## Si$_7$C (#6), at 7.5 GPa
GGA-PBEsol results
mean atomic volume: 16.2 A^3/atom